La12In3Ga (No. 123) | DFT (r2SCAN) | D(EF): 1.31 per eV per atom
LaNi12B6 (Cmc21) | DFT-PBE | heat of formation: -0.40 eV/atom
La2MnCo3As4 (No. 115) | DFT-PBEsol | heat of formation: -0.78 eV/atom
FrRbAg2Te2 (No. 164) | r²SCAN+rVV10 | n(Te 5p) per atom summed over filled states: 5.0 | DOS-weighted average of E − E_VBM over occupied Te 5p states: -2.14 eV
NbS2Br2 (No. 2), p-type conduction | r²SCAN + SOC | Seebeck coefficient at 300 K and a carrier concentration of 1e+18 cm⁻³: 684 uV/K | Seebeck coefficient at 300 K and a carrier concentration of 1e+19 cm⁻³: 486 uV/K | Seebeck coefficient at 300 K and a carrier concentration of 1e+20 cm⁻³: 289 uV/K | Seebeck coefficient at 300 K and a carrier concentration of 1e+21 cm⁻³: 102 uV/K
hexagonal AgCoO2(0001)/rhombohedral Al2O3(0001) stack | r²SCAN+rVV10 with HSE06 band edges | VBO (AgCoO2 relative to Al2O3): 2.75 eV | CBO (AgCoO2 relative to Al2O3): -2.66 eV
Ru2Pt4CoCu (No. 21) | hybrid DFT (HSE06) (remark: doubtful) | heat of formation: -0.07 eV/atom
Cr3Te4 (No. 148) | DFT (r2SCAN) | elastic stiffness constant C44: 29.38 GPa | ν_VRH: 0.328 | speed of sound (longitudinal, polycrystalline): 3.091 km s⁻¹ | aggregate shear-wave velocity VS: 1.564 km s⁻¹ | elastic-constant Debye temperature TD: 183.4 K